* CrVF7 (space group C2221): r2SCAN+U+rVV10 total magnetic moment 0.00 μB per formula unit
* TaVO4 (space group P-4m2, no. 115): MS2 (remark: another spin order may be lower) magnetic moment 2.00 μB per formula unit